According to r²SCAN, Ba6RhPd2Au (space group R3) has a net spin moment (with spin-orbit coupling) of 0.55 μB per formula unit. According to r2SCAN+rVV10, Ba3PtAs (space group P21/c) has a net spin moment (with spin-orbit coupling) of 0.60 μB per formula unit. According to r²SCAN, Ca5Sn3F (space group I4/mcm) has a net spin moment (with spin-orbit coupling) of 0.57 μB per formula unit. At the r²SCAN level, Sc7Pt2Te2 (space group Imm2) shows a net spin moment (with spin-orbit coupling) of 0.56 μB per formula unit. At the r²SCAN level, La3PtSi2 (space group Pnma) shows a net spin moment (with spin-orbit coupling) of 0.83 μB per formula unit. According to r²SCAN, Ni12CuSb3 (space group P4/mmm) has a net spin moment (with spin-orbit coupling) of 1.47 μB per formula unit. At the r²SCAN level, Y4Mg3Ir (space group P4/mmm) shows a net spin moment (with spin-orbit coupling) of 0.43 μB per formula unit. According to r2SCAN+U, Cs4KPu3O12 (space group I4/m) has a net spin moment (with spin-orbit coupling) of 4.67 μB per formula unit.